| Formula | Space group | Case | Method | Remark | Energy of formation [eV] |
|---|---|---|---|---|---|
| monoclinic ordered Mg0.25Cd0.5Hg0.25S | Pm, no. 6 | neutral native mercury interstitial, 32-atom supercell, elemental reference states | HSE | doubtful: it includes the strain energy of another functional's geometry | 2.25 |
| Y3CuSnS7 | P63 | neutral Cu vacancy, Cu-rich | r²SCAN | - | 1.40 |
| tetradymite (Bi2Te2S) | R-3m | neutral Te vacancy, Te-rich | r2SCAN+rVV10 | - | 1.78 |
| monoclinic Y6P5As | C2/m, no. 12 | neutral interstitial argon, 36-atom supercell, elemental reference states | r²SCAN | - | 6.66 |
| trigonal ordered CdTe0.2Se0.8 | P3m1, no. 156 | neutral vacant selenium site, selenium chemical potential at its upper limit | r2SCAN+rVV10 | - | 2.84 |
| tetragonal Ti2AlSn | P4/mmm, no. 123 | neutral vacant aluminum site, 32-atom supercell, elemental reference states | PET-OMAD-S (machine-learned potential) | - | 1.72 |
| orthorhombic YAgSSe | Cmm2, no. 35 | neutral sulfur-on-selenium antisite defect, 32-atom supercell, elemental reference states | optB88-vdW | doubtful: it includes the strain energy of another functional's geometry | -0.54 |
| full-Heusler Ni2ZrSn | - | neutral vacant nickel site, nickel chemical potential at its upper limit | r²SCAN | - | 0.09 |
| orthorhombic HfTi3Se | Pnma, no. 62 | neutral vacant selenium site, selenium chemical potential at its upper limit | r²SCAN | - | 4.27 |
| triclinic Y6Sb2As3Te | P-1, no. 2 | neutral antimony-on-arsenic antisite defect (site 1 of 2), 36-atom supercell, elemental reference states | LDA | doubtful: it includes the strain energy of another functional's geometry | 0.68 |
| MgHgTe2 | I-42d | neutral Te vacancy, Te-rich | r2SCAN+rVV10 | - | 2.13 |
| Hf3Zr4TiN8 | Cm | neutral Hf vacancy (site 3 of 3), 48-atom cell, from the pure elements | HSE | doubtful: it includes the strain energy of another functional's geometry | 2.09 |
| rhombohedral TiTaCo3Cu | R3m, no. 160 | neutral titanium-on-tantalum antisite defect, 24-atom supercell, elemental reference states | optB88-vdW | doubtful: it includes the strain energy of another functional's geometry | -0.31 |
| tetragonal La5AgS8 | I-4, no. 82 | neutral silver-on-lanthanum antisite defect (site 2 of 2), 28-atom supercell, elemental reference states | BLYP | doubtful: it includes the strain energy of another functional's geometry | 6.34 |
| trigonal PbRuTeO6 | P312, no. 149 | neutral interstitial lithium, 27-atom supercell, elemental reference states | BEEF-vdW | doubtful: it includes the strain energy of another functional's geometry | -2.21 |
| monoclinic Sc6As3SeS2 | C2/m, no. 12 | neutral vacant scandium site (next to 3 As and 3 S), 36-atom supercell, elemental reference states | r2SCAN+SOC | doubtful: it includes the strain energy of another functional's geometry | 2.33 |
| tetragonal Mn2Sb | P4/nmm, no. 129 | neutral vacant antimony site, antimony chemical potential at its upper limit | r²SCAN | ends as Mn on Sb's site beside a vacancy of Mn | 2.34 |
| tetragonal ordered In0.5Ga0.5As | I-42d, no. 122 | neutral vacant arsenic site, arsenic chemical potential at its upper limit | r2SCAN+rVV10 | - | 2.95 |
| orthorhombic ordered In0.125Ga0.875P0.25As0.75 | Cmm2, no. 35 | neutral arsenic-on-gallium antisite defect (site 1 of 5), 32-atom supercell, elemental reference states | r2SCAN+D4 | - | 2.50 |
| monoclinic Ba2Zr6O13 | C2/m, no. 12 | neutral vacant zirconium site (site 2 of 3), 42-atom supercell, elemental reference states | PET-MAD-S 1.6 (machine-learned potential) | - | -0.35 |
| cubic TiTcPtAl | F-43m, no. 216 | neutral vacant platinum site, 32-atom supercell, elemental reference states | HSE | doubtful: it includes the strain energy of another functional's geometry | 5.60 |
| M'-LuTaO4 | P2/c, no. 13 | neutral vacant lutetium site, lutetium chemical potential at its upper limit | r²SCAN | - | 14.80 |
| cubic CaYIr4 | F-43m, no. 216 | neutral iridium-on-yttrium antisite defect, 24-atom supercell, elemental reference states | r2SCAN+SOC | doubtful: it includes the strain energy of another functional's geometry | 4.57 |
| rhombohedral Ni3Pb2S2 | R-3m, no. 166 | neutral vacant sulfur site, 28-atom supercell, elemental reference states | r2SCAN+rVV10 | - | 3.13 |